Calculations on Sn3Al2Sr3 [Cmcm, orthorhombic] with DFT (r2SCAN) yield a volume-normalized absorption cross section of a small nanosphere in water (400–700 nm) of 11 μm²/μm³ and a volume-normalized absorption cross section of a small nanosphere in water (700–1350 nm) of 5.2 μm²/μm³.

With r2SCAN+rVV10, we obtain for RbLuCuTe3 [Cmcm] a volume-normalized absorption cross section of a small nanosphere in water (400–700 nm) of 4.5 μm²/μm³ and a volume-normalized absorption cross section of a small nanosphere in water (700–1350 nm) of 16 μm²/μm³.

With DFT (r2SCAN), we obtain for AgPd4Sc3 [R-3m, rhombohedral] a volume-normalized absorption cross section of a small nanosphere in water (400–700 nm) of 24 μm²/μm³ and a volume-normalized absorption cross section of a small nanosphere in water (700–1350 nm) of 7.2 μm²/μm³.

With DFT (r2SCAN), we obtain for GaCu2Mg3Ca2 [Cm, monoclinic] a volume-normalized absorption cross section of a small nanosphere in water (400–700 nm) of 21 μm²/μm³ and a volume-normalized absorption cross section of a small nanosphere in water (700–1350 nm) of 4.0 μm²/μm³.

Calculations on Ru2Y3Si4 [C2/m, monoclinic] with DFT (r2SCAN) yield a volume-normalized absorption cross section of a small nanosphere in water (400–700 nm) of 15 μm²/μm³ and a volume-normalized absorption cross section of a small nanosphere in water (700–1350 nm) of 6.6 μm²/μm³.

Calculations on Ca2Pt2ZnAl [Ibam] with DFT (r2SCAN) yield a volume-normalized absorption cross section of a small nanosphere in water (400–700 nm) of 27 μm²/μm³ and a volume-normalized absorption cross section of a small nanosphere in water (700–1350 nm) of 4.3 μm²/μm³.

With DFT (r2SCAN), we obtain for Ni12B5As [Immm, orthorhombic] a volume-normalized absorption cross section of a small nanosphere in water (400–700 nm) of 20 μm²/μm³ and a volume-normalized absorption cross section of a small nanosphere in water (700–1350 nm) of 4.8 μm²/μm³.

With DFT (r2SCAN), we obtain for Ag2Ga3Al6 [R-3m] a volume-normalized absorption cross section of a small nanosphere in water (400–700 nm) of 3.7 μm²/μm³ and a volume-normalized absorption cross section of a small nanosphere in water (700–1350 nm) of 0.95 μm²/μm³.